Calculations on YAlC in Cmcm with AM05 yield a unit cell volume of 191.1 Å³ and a number of atoms in the cell of 12.